{"formula": "AgPuTeSe", "sg": "No. 12", "xc": "r2SCAN+rVV10", "formation energy relative to the convex hull [meV/atom]": 54, "cohesive energy [eV per atom]": 4.10, "density [g/cc]": 8.44, "ΔHf (incl. SOC) [eV per atom]": -1.048}
{"formula": "Na2AgAsO4", "sg": "No. 31", "xc": "DFT (r2SCAN)", "formation energy relative to the convex hull [meV/atom]": 5, "cohesive energy [eV per atom]": 3.90, "density [g/cc]": 4.11}
{"formula": "MgNiO3", "sg": "No. 148", "xc": "r2SCAN+U", "formation energy relative to the convex hull [meV/atom]": 78, "density [g/cc]": 4.68}
{"formula": "Na2SmAcTe4", "sg": "No. 10", "xc": "r2SCAN+rVV10", "remark": "4f levels left out", "formation energy relative to the convex hull [meV/atom]": 11, "density [g/cc]": 5.66, "ΔHf (incl. SOC) [eV per atom]": -1.586}